Calculated properties

orthorhombic Rb2PbCl4 (space group Pbam)
functional: r2SCAN+rVV10
theoretical lowest direct bandgap including spin-orbit interaction: 3.48 eV

monoclinic Sr2VN3 (space group C2/c), native N interstitial
functional: r2SCAN with HSE06 band edges
remark: further charges may be stable
number of singly occupied orbitals in the +3 charge state: 0.00
number of singly occupied orbitals in the +1 charge state: 0.00
number of singly occupied orbitals in the 0 charge state: 1
number of singly occupied orbitals in the -1 charge state: 0.00

tetragonal NaCu2VSe4 (space group P-42m)
functional: PET-OMAD-S (machine-learned potential)
formation energy per atom: -0.6 eV atom⁻¹

monoclinic Rb3Ac2BiS6 (space group C2/m), substitutional Ba on the Rb site, Wyckoff position 4g (0, 0.33, 0), chemical potential limit giving the lowest defect formation energy
functional: r2SCAN+rVV10 with HSE06 band edges
remark: further charges may be stable
defect formation energy at the valence band maximum (q = +1): -1.45 eV
defect formation energy at the valence band maximum (q = 0): 1.60 eV
defect formation energy at the valence band maximum (q = -1): 4.54 eV

monoclinic C12H16N2O6S2 (space group P2_1/c)
functional: HSE06
theoretical band gap: 3.8 eV

Rb4CeO4 (space group P-1)
functional: HSE06
theoretical E_g^dir: 3.36 eV
theoretical band gap with SOC: 3.31 eV

orthorhombic YCoC2 (space group Cmcm)
functional: r2SCAN
cell volume per atom: 11 A^3/atom

rhombohedral RbLaO2 (space group R-3m), using the KLaO2 cell parameters
functional: r2SCAN+D3(BJ)
hole conductivity effective mass (directional harmonic mean): 1.119 m_e

MgYInSiO6 (space group R3)
functional: SevenNet-l3i5+D3(BJ) (machine-learned potential)
cell volume per atom: 10 A^3/atom

C15H12N4O4 (space group P-1)
functional: r2SCAN+rVV10
distance to the convex hull: 197 meV/atom
cohesive energy per atom: 5.24 eV atom⁻¹
crystallographic density D_x: 1.63 g/cm³

tetragonal Ba2Au4Ga3Al (space group P-4m2)
functional: r2SCAN
⟨q_Bader⟩(Ba): 1.31 e
⟨q_Bader⟩(Au): -1.25 e
⟨q_Bader⟩(Ga): 0.33 e
⟨q_Bader⟩(Al): 1.40 e

P4_2/mnm ZnF2 (110) on P2_12_12_1 Rb2S5 (001)
functional: r2SCAN+rVV10 with HSE06 band edges
valence-band edge of ZnF2 above that of Rb2S5: -2.66 eV
conduction-band edge of ZnF2 above that of Rb2S5: 0.736 eV

K5AgI4 (space group I4/mmm)
functional: r2SCAN+rVV10
distance to the convex hull: 65 meV/atom
cohesive energy per atom: 2.65 eV atom⁻¹
crystallographic density D_x: 3.17 g/cm³
E_form (SOC): -1.277 eV atom⁻¹

monoclinic KPu2F8 (space group C2/m)
functional: r2SCAN+U
magnitude of the Pu spin magnetic moment with spin-orbit coupling: 3.86 μ_B
total spin moment M_spin with spin–orbit coupling (SOC): 8.68 μB per formula unit

monoclinic Bi3AsSe2 (space group C2/c)
functional: r2SCAN+rVV10
⟨q_Bader⟩(Bi): 0.72 e
⟨q_Bader⟩(As): -0.65 e
⟨q_Bader⟩(Se): -0.76 e

SrPt6As2 (space group Pa-3)
functional: r2SCAN, for the best-conducting or the mean polarisation
remark: above a zero of ε1 at 0.82 eV that is too damped to count
lowest plasmon energy for the electric field along the most conductive direction or averaged over directions: 23.49 eV

Fm-3m Rb2O (111)/P6_3/mmc Na3P (0001) stack, fit 2
functional: r2SCAN+rVV10
work of interfacial separation: 0.523 J/m^2
shortest interfacial contact distance: 2.20 Å
interface dipole Δ: -1.41 eV

orthorhombic Zr3Ta3Si4 (space group Amm2)
functional: MS1
electronic density of states near the Fermi level (within about 0.2 eV): 0.319 states/eV per atom

Pm-3m YbIn (111)/P6/mmm TiB2 (0001) stack
functional: r2SCAN+rVV10
work of interfacial separation: 3.77 J/m^2
shortest interfacial contact distance: 2.55 Å
work function of YbIn minus that of TiB2: -1.93 eV

CuPtWO6 (space group Pc)
functional: r2SCAN+U
largest spin magnetic moment in an atom-centered sphere: 0.72 μ_B
min E(other magnetic orders) − min E(altermagnetic orders): -4.4 meV per magnetic atom

rhombohedral Ba2CaAu (space group R3m), substitutional Rb on the Ba site (12-fold site), Rb doping level: 12.5%
functional: r2SCAN+SOC
electronic density of states near the Fermi level (within about 0.4 eV): 1.019 states/eV per atom

tetragonal LaIr2Al2 (space group P4/nmm)
functional: r2SCAN
magnetic moment per atom: 0.0 μB/atom

triclinic C3H9AsN6O4 (space group P-1)
functional: HSE06
theoretical band gap: 5.7 eV

tin zinc zirconium indium oxide glass (Zn/(Sn+Zn+Zr+In) = 0.31, Zr/(Sn+Zn+Zr+In) = 0.08, In/(Sn+Zn+Zr+In) = 0.07)
functional: r2SCAN+rVV10
remark: a learned potential made the glass
mass density ρ_m: 6.27 g/cm³

cubic MnPt6Cu (space group Fm-3m)
functional: r2SCAN
bulk modulus: 233 GPa

Sb3TeS6 (space group P21/m)
functional: r2SCAN+rVV10
crystallographic density D_x: 4.29 g/cm³

cubic BaPd4Sn12 (space group Im-3), tin-119 Mössbauer spectra
functional: r2SCAN
δ(Sn) relative to CaSnO3 or SnO2: 2.27 mm/s
tin quadrupole splitting Δ: -0.90 mm/s
electric field gradient V_zz at Sn: 10.8 ×10²¹ V/m²
EFG asymmetry (Sn): 0.26

tetragonal La3Hf (space group I4/mmm)
functional: r2SCAN
electronic density of states at the Fermi level N(E_F): 1.21 per eV per atom

interface of AlAs0.75P0.25 with Al0.25Ga0.75As0.5P0.5, (001) orientation, at the in-plane lattice constant of AlAs0.375P0.625
functional: HSE06 with spin–orbit coupling
conduction-band edge of Al0.25Ga0.75As0.5P0.5 above that of AlAs0.75P0.25: 0.420 eV
valence-band edge of AlAs0.75P0.25 above that of Al0.25Ga0.75As0.5P0.5: -0.268 eV
theoretical band gap E_g of AlAs0.75P0.25: 1.876 eV
theoretical band gap E_g of Al0.25Ga0.75As0.5P0.5: 2.028 eV

monoclinic Cs3Ac2NpSe6 (space group C2/m)
functional: r2SCAN+rVV10 shifted to the HSE06 gap
static refractive index n(0): 2.17
electronic contribution to the dielectric constant: 4.70
index of refraction n for 589 nm light: 2.30
optical birefringence (λ → ∞): 0.110
refractive-index anisotropy at 589 nm: 0.186
E_onset (direct absorption, α = 1/μm): 2.44 eV

tetragonal Ba2ThS6 (space group P4_2/nmc)
functional: r2SCAN+rVV10
mean Bader basin volume V_Bader of Ba: 26.7 Å^3
mean Bader basin volume V_Bader of Th: 19.4 Å^3
mean Bader basin volume V_Bader of S: 28.2 Å^3

YGe2 (space group Cmmm), (110) surface, ending in Ge over Ge and Ge
functional: r2SCAN
workfunction: 4.2 eV